First-principles data

## junction between β-Al0.5In0.5GaO3 and β-Al1.25In0.5Ga0.25O3, strained to β-Ga2O3 (001)
a dielectric-dependent hybrid+SOC results
conduction band discontinuity ΔEc (positive if higher in β-Al1.25In0.5Ga0.25O3): 0.439 eV
computed band gap of β-Al0.5In0.5GaO3: 4.815 eV
computed band gap of β-Al1.25In0.5Ga0.25O3: 5.597 eV

## AgAl2O3I (No. 8)
DFT-r2SCAN results
computed electronic band gap: 0.00 eV

## Ti7Al6 (No. 166), V_Al⁰, simulation box of 52 atoms
DFT-HSE06 results
density of states within about 0.4 eV of the Fermi energy: 0.540 states/eV per atom

## ilmenite-type LiAsO3
DFT-r2SCAN results
closest As–O contact distance: 1.82 Å
closest Li–O contact distance: 1.99 Å

## HfTiO4(-111) surface (No. 2), outermost layer O, subsurface O and O
DFT-r2SCAN results
surface energy γ: 1.10 J m-2

## TaCo2Ga (Fm-3m), -3.6% biaxial strain in the (001) plane, other dimensions held
v2-sregTM results
magnetic moment per atom: 0.50 Bohr magnetons per atom

## ScCrN2 (No. 166)
DFT-r2SCAN results
maximum phonon wavenumber: 698 1/cm
average phonon frequency: 411 1/cm
Debye temperature from the first moment of the phonon density of states: 788 K
largest phonon DOS gap: 7 1/cm
zero-point energy: 76.4 meV/atom
specific isochoric heat capacity cv at T = 298 K: 0.574 J g⁻¹ K⁻¹

## ErWO4Br (No. 2)
DFT-r2SCAN results
second-order elastic constant C44: 16.6 GPa
second-order elastic constant C55: 27.0 GPa
second-order elastic constant C66: 19.1 GPa
second-order elastic constant C14: -0.1 GPa
second-order elastic constant C15: 4.1 GPa
second-order elastic constant C16: 4.0 GPa

## BaInGaF6 (P3m1), interstitial H, in the growth that favours it most
r²SCAN with HSE06 band edges results
defect formation energy ΔHD,q (q = +1, EF = EV): 0.01 eV
defect formation energy ΔHD,q (q = 0, EF = EV): 3.12 eV
defect formation energy ΔHD,q (q = -1, EF = EV): 4.48 eV

## Fe(TeO3)F (No. 14)
r²SCAN+U results
rms atomic displacement of iron per Cartesian direction at 0 K: 0.040 Å
rms atomic displacement of tellurium per Cartesian direction at 0 K: 0.034 Å
rms atomic displacement of oxygen per Cartesian direction at 0 K: 0.060 Å
rms atomic displacement of fluorine per Cartesian direction at 0 K: 0.061 Å

## Sc4GaS3 (No. 139)
DFT-r2SCAN results
density ρ: 3.87 g/cm^3
decomposition energy (negative if stable): 23 meV/atom
E_coh per atom: 5.23 eV per atom
N(EF): 0.25 per eV per atom

## SrLa2ZrO6 (R3)
WC results
formation energy from the elements: -3.54 eV per atom